Calculated properties

- Ir$_{2}$S$_{3}$ [R$\bar{3}$c, no. 167]: r²SCAN isochoric heat capacity C$_{V}$ at T = 50 K 17.5 J/(mol K), isochoric heat capacity C$_{V}$ at T = 100 K 47.0 J/(mol K), isochoric heat capacity C$_{V}$ at T = 200 K 88.5 J/(mol K), isochoric heat capacity C$_{V}$ at T = 298 K 105.5 J/(mol K), isochoric heat capacity C$_{V}$ at T = 600 K 119.5 J/(mol K), isochoric heat capacity C$_{V}$ at T = 1000 K 123.0 J/(mol K) [expt.: Ir2S3 (Pbcn): heat capacity = 26.122 cal/(mol K) (298 K)]